1. NaMn3V4O12 [C2/m, No. 12]: r²SCAN+U energy above the convex hull 40 meV/atom, electronic DOS g(EF) 0.10 per eV per atom, band value of the electronic specific heat coefficient 4.8 mJ/(mol K²), mass per unit volume 4.87 g/cm³
2. PuNi [Cmcm]: r²SCAN energy above the convex hull 29 meV/atom, cohesive energy (E_coh) 4.15 eV per atom, band value of the electronic specific heat coefficient 7.34 mJ/(mol K²), mass per unit volume 12.82 g/cm³, spin-orbit-corrected formation energy per atom -0.233 eV per atom [measured: density = 12.9 g/cm³ (TlI type, X-ray)]
3. NiFeN [P4/mmm, No. 123]: r²SCAN energy above the convex hull 97 meV/atom, cohesive energy (E_coh) 4.73 eV per atom, electronic DOS g(EF) 0.58 per eV per atom, band value of the electronic specific heat coefficient 4.08 mJ/(mol K²), mass per unit volume 7.31 g/cm³
4. DyOs2Si2 [I4/mmm, No. 139]: r²SCAN (remark: 4f levels left out) energy above the convex hull 0.0 meV/atom, electronic DOS g(EF) 0.51 per eV per atom, band value of the electronic specific heat coefficient 5.95 mJ/(mol K²), mass per unit volume 11.99 g/cm³, spin-orbit-corrected formation energy per atom -0.795 eV per atom